Computed values

r²SCAN gives MgAgAl₃ (No. 2) an energy above the convex hull of 109 meV atom⁻¹, a cohesive energy of the solid of 3.05 eV/atom, a total density of states (TDOS) at EF of 0.32 per eV per atom, an unenhanced Sommerfeld coefficient γ of 3.80 mJ/(mol K²) and a crystal density of 3.97 g/cm³.
r²SCAN+rVV10 predicts that La₃BiPN (No. 11) has an energy above the convex hull of 110 meV atom⁻¹, a cohesive energy of the solid of 5.44 eV/atom, a total density of states (TDOS) at EF of 0.03 per eV per atom, an unenhanced Sommerfeld coefficient γ of 0.48 mJ/(mol K²), a crystal density of 6.06 g/cm³ and an energy of formation including the spin-orbit interaction of -1.510 eV/atom.
r²SCAN gives V₂MnGe (No. 40) an energy above the convex hull of 14 meV atom⁻¹, a cohesive energy of the solid of 4.44 eV/atom, a total density of states (TDOS) at EF of 0.41 per eV per atom, an unenhanced Sommerfeld coefficient γ of 3.88 mJ/(mol K²) and a crystal density of 7.33 g/cm³.
r²SCAN gives Mn₅Fe₅Si₆ (No. 38) an energy above the convex hull of 93 meV atom⁻¹, a cohesive energy of the solid of 4.47 eV/atom, a total density of states (TDOS) at EF of 0.49 per eV per atom, an unenhanced Sommerfeld coefficient γ of 18.4 mJ/(mol K²) and a crystal density of 6.24 g/cm³.
r²SCAN gives Gd₃Mg₃CuAl₂ (No. 189) an energy above the convex hull of 22 meV atom⁻¹, a cohesive energy of the solid of 3.42 eV/atom, a total density of states (TDOS) at EF of 0.42 per eV per atom, an unenhanced Sommerfeld coefficient γ of 8.91 mJ/(mol K²) and a crystal density of 5.23 g/cm³.
r²SCAN gives Nb₂VAu (No. 123) an energy above the convex hull of 94 meV atom⁻¹, a cohesive energy of the solid of 5.29 eV/atom, a total density of states (TDOS) at EF of 0.80 per eV per atom, an unenhanced Sommerfeld coefficient γ of 7.56 mJ/(mol K²), a crystal density of 10.77 g/cm³ and an energy of formation including the spin-orbit interaction of -0.071 eV/atom.
r²SCAN predicts that Sc₄Bi₂N (No. 139) has an energy above the convex hull of 55 meV atom⁻¹, a cohesive energy of the solid of 4.73 eV/atom, a total density of states (TDOS) at EF of 0.63 per eV per atom, an unenhanced Sommerfeld coefficient γ of 10.29 mJ/(mol K²), a crystal density of 6.86 g/cm³ and an energy of formation including the spin-orbit interaction of -1.070 eV/atom.
r²SCAN gives MnCu4In (P63mc) an energy above the convex hull of 0.0 meV atom⁻¹, a cohesive energy of the solid of 3.60 eV/atom, a total density of states (TDOS) at EF of 0.27 per eV per atom, an unenhanced Sommerfeld coefficient γ of 3.78 mJ/(mol K²) and a crystal density of 8.55 g/cm³.
r²SCAN predicts that Ti₂Ga₅ (No. 127) has an energy above the convex hull of 22 meV atom⁻¹, a cohesive energy of the solid of 3.78 eV/atom, a total density of states (TDOS) at EF of 0.43 per eV per atom, an unenhanced Sommerfeld coefficient γ of 7.07 mJ/(mol K²) and a crystal density of 6.41 g/cm³.
r²SCAN+rVV10 predicts that AuNb₂Te₄ (No. 12) has an energy above the convex hull of 96 meV atom⁻¹, a cohesive energy of the solid of 4.28 eV/atom, a total density of states (TDOS) at EF of 0.57 per eV per atom, an unenhanced Sommerfeld coefficient γ of 9.38 mJ/(mol K²), a crystal density of 8.55 g/cm³ and an energy of formation including the spin-orbit interaction of -0.363 eV/atom.
r²SCAN gives Ca₂Rh₂As (No. 15) an energy above the convex hull of 56 meV atom⁻¹, a cohesive energy of the solid of 4.39 eV/atom, a total density of states (TDOS) at EF of 0.19 per eV per atom, an unenhanced Sommerfeld coefficient γ of 2.20 mJ/(mol K²) and a crystal density of 5.90 g/cm³.
r²SCAN gives CaIrGe (No. 14) an energy above the convex hull of 52 meV atom⁻¹, a cohesive energy of the solid of 5.06 eV/atom, a total density of states (TDOS) at EF of 0.31 per eV per atom, an unenhanced Sommerfeld coefficient γ of 2.19 mJ/(mol K²), a crystal density of 8.47 g/cm³ and an energy of formation including the spin-orbit interaction of -0.684 eV/atom.
r²SCAN gives LaY₄Rh₅ (No. 123) an energy above the convex hull of 42 meV atom⁻¹, a cohesive energy of the solid of 5.58 eV/atom, a total density of states (TDOS) at EF of 0.45 per eV per atom, an unenhanced Sommerfeld coefficient γ of 10.7 mJ/(mol K²) and a crystal density of 8.17 g/cm³.
r²SCAN+rVV10 gives CaYbPI (No. 160) an energy above the convex hull of 6 meV atom⁻¹, a cohesive energy of the solid of 3.99 eV/atom, a total density of states (TDOS) at EF of 0.43 per eV per atom, an unenhanced Sommerfeld coefficient γ of 4.04 mJ/(mol K²), a crystal density of 5.48 g/cm³ and an energy of formation including the spin-orbit interaction of -1.609 eV/atom.
r²SCAN gives Mg2CoGa3 (Cmcm) an energy above the convex hull of 27 meV atom⁻¹, a cohesive energy of the solid of 2.95 eV/atom, a total density of states (TDOS) at EF of 0.35 per eV per atom, an unenhanced Sommerfeld coefficient γ of 4.92 mJ/(mol K²) and a crystal density of 5.60 g/cm³.
r²SCAN gives SrAl₃Ge₃ (No. 148) an energy above the convex hull of 81 meV atom⁻¹, a cohesive energy of the solid of 3.73 eV/atom, a total density of states (TDOS) at EF of 0.31 per eV per atom, an unenhanced Sommerfeld coefficient γ of 5.18 mJ/(mol K²) and a crystal density of 3.76 g/cm³.